First-principles data

With DFT-r2SCAN, we obtain for YScZrB6 (space group #183) (spin-orbit: if heavy) an ωln of 46.0 meV, a clean-limit London penetration depth (r2SCAN, with any spin-orbit correction) of 47 nm, a ξ_clean (r²SCAN, incl. spin-orbit coupling correction, if any) of 6391 nm and a λep⟨(ħω)²⟩ in r²SCAN, including any correction for spin–orbit coupling of 1005 meV².